First-principles data

Formula & Symmetry & System & Functional & Remark & Result \\
\hline
CsLaZnTe$_3$ & Cmcm & electrons in the conduction band & r2SCAN + spin-orbit coupling & - & absolute Seebeck coefficient S(T = 300 K) at doping level N = 1e+18 cm⁻³ -503 uV/K; absolute Seebeck coefficient S(T = 300 K) at doping level N = 1e+19 cm⁻³ -308 uV/K; absolute Seebeck coefficient S(T = 300 K) at doping level N = 1e+20 cm⁻³ -130 uV/K; absolute Seebeck coefficient S(T = 300 K) at doping level N = 1e+21 cm⁻³ -26 uV/K \\
SrCaNi3 & P3m1 & - & r2SCAN+rVV10 & - & PDOS(E$_F$) of strontium 4d orbitals per eV per atom of Sr 0.34; PDOS(E$_F$) of calcium 3d orbitals per eV per atom of Ca 0.21; PDOS(E$_F$) of nickel 3d orbitals per eV per atom of Ni 0.72 \\
C$_{30}$H$_{24}$F$_6$N$_8$O$_8$S$_2$Zn & P$\bar{1}$ & - & r2SCAN+rVV10 & - & convex hull distance ΔE$_{hull}$ 271 meV atom⁻¹; cohesive energy 4.98 eV/atom; volumetric mass density 1.79 g/cm3 \\
kesterite Cu$_2$ZnGeSe$_4$ & - & - & r2SCAN & - & G-modulus 31 GPa; Young's modulus (Y) 80 GPa \\
Cd$_2$HgS$_2$Te & I$\bar{4}$m2 & - & SevenNet-l3i5 (machine-learned potential) & - & atomic volume 29.6 Å³ per atom \\
Ba$_3$Mg$_2$Ag$_4$Zn$_2$ & P$\bar{3}$m1 & - & r2SCAN & - & R at λ = 450 nm 67 %; R at λ = 550 nm 66 %; R at λ = 633 nm 69 %; R at λ = 650 nm 69 % \\
Ba$_3$NbP$_3$O & Pnma & - & r2SCAN+rVV10 shifted to the HSE06 gap & - & refractive index in the long-wavelength limit 2.68; clamped-ion dielectric permittivity ε(∞) 7.16; real part of the complex refractive index at 589 nm 3.64; optical birefringence (λ → ∞) 0.388; birefringence Δn at 589 nm 1.238; direct optical absorption onset E$_{onset}$ at 1 μm⁻¹ 1.93 eV \\
K$_2$AlBr$_5$ & I4mm & - & r2SCAN+rVV10 shifted to the HSE06 gap & - & refractive index in the long-wavelength limit 1.71; clamped-ion dielectric permittivity ε(∞) 2.93; real part of the complex refractive index at 589 nm 1.74; optical birefringence (λ → ∞) 0.046; birefringence Δn at 589 nm 0.051; Abbe no. 35 \\
Ti$_2$MoNi & Fm$\bar{3}$m & - & PBEsol & - & calculated VBM–CBM gap 0.00 eV \\
Pt$_5$Ge & C2/m & - & r2SCAN & - & G-modulus 53 GPa; Young's modulus (Y) 147 GPa \\
LaPtSbO$_6$ & P312 & - & vdW-DF2 & doubtful & average electron effective mass 3.35 m₀ \\
Mg$_2$Hf$_2$Rh$_3$ & R$\bar{3}$m & - & r2SCAN & - & atomic volume 18.1 Å³ per atom \\
X1-Lu$_2$SiO$_5$ & - & O self-interstitial & r2SCAN with HSE06 band edges & further charges may be stable & (0/2−) CTL above the VBM 2.47 eV; (0/2−) CTL below the CBM 3.88 eV \\
huntite (CaMg$_3$(CO$_3$)$_4$) & - & Li substitutional on Ca & r2SCAN with HSE06 band edges & further charges may be stable & no. of unpaired e⁻ (charge 0) 1; no. of unpaired e⁻ (charge -1) 0.00 \\
Cu$_3$AsSeS$_3$ & Cm & - & r2SCAN + spin-orbit coupling & The undoped crystal's own electrons and holes change the coefficient by 10 μV/K or more up to 10²⁰ per cm³ at 300 K, up to 10²¹ at 600 K and up to 10²¹ at 900 K, and the second set's often at heavier doping and lower temperature too. Those values hang on the overlap, and on giving electrons and holes the same relaxation time. r2SCAN can close a real gap. HSE06 gives these bands a gap of 0.39 eV & 300 K conductivity-to-relaxation-time ratio (undoped) 13 ×10¹⁸ per Ω m s; 600 K conductivity-to-relaxation-time ratio (undoped) 18 ×10¹⁸ per Ω m s; 900 K conductivity-to-relaxation-time ratio (undoped) 24 ×10¹⁸ per Ω m s \\
chalcopyrite CuBSe$_2$ & - & F substitutional on Se, at the allowed chemical potentials that minimize its formation energy & r2SCAN with HSE06 band edges & - & formation energy in the +1 charge state with the Fermi level at the valence band maximum 1.26 eV; formation energy in the 0 charge state with the Fermi level at the valence band maximum 2.49 eV; formation energy in the -1 charge state with the Fermi level at the valence band maximum 3.33 eV; formation energy in the -2 charge state with the Fermi level at the valence band maximum 5.44 eV; formation energy in the -3 charge state with the Fermi level at the valence band maximum 8.19 eV \\